Simulation summary

Q: What does AM05 give for PdSrP (P6_3/mmc)?
A: The cell volume V is 129.3 Å³ and the number of formula units Z is 2.

Q: What does r2SCAN+rVV10 give for SiO2 (P6322)?
A: The volume of the unit cell is 184.4 Å³ and the number of formula units Z is 4.

Task: estimate the r2SCAN+rVV10 result for Cu2CaS2 (P-3m1).
Answer: unit cell volume 84.35 Å³ and number of atoms in the cell 5

Task: estimate the N12 result for AlGa2N2Sb (Cm).
Answer: volume of the unit cell 176.6 Å³ and number of atoms in the cell 12

Q: What does DFT (r2SCAN) give for PtMn3 (P6_3/mmc) (remark: doubtful: a missing or small moment may come from starting with too little spin, or none)?
A: The unit-cell volume is 93.16 Å³ and the number of atoms in the cell is 8.

Q: What does r2SCAN+rVV10 give for VAu (P2/m)?
A: The unit cell volume is 89.77 Å³ and the number of formula units Z is 3.

Task: estimate the SevenNet-0 (machine-learned potential) result for SnIn2Cu3Au3 (P3m1) (remark: doubtful: it relaxed to a cell whose proportions differ from the given one's by over 8%).
Answer: unit cell volume 177.8 Å³ and number of atoms in the cell 9

Q: What does DFT (r2SCAN) give for LuNaCl4 (Pbcn)?
A: The cell volume V (24 atoms) is 647.3 Å³.

Q: What does HSEsol give for Al2Cu4Co (R-3m) (remark: doubtful)?
A: The unit cell volume (hexagonal axes) is 258.7 Å³ and the number of atoms in the cell is 21.

Task: estimate the HISS result for NbZr5 (C2/m).
Answer: conventional cell volume 272.2 Å³ and number of formula units Z 2

Task: estimate the r2SCAN+SOC result for Cu3In (Pm-3m).
Answer: conventional cell volume (Z = 1) 55.27 Å³

Task: estimate the PET-MAD-S 1.6+D3(BJ) (machine-learned potential) result for ScIn2AlGaN5 (Cm).
Answer: cell volume V (20 atoms) 264.3 Å³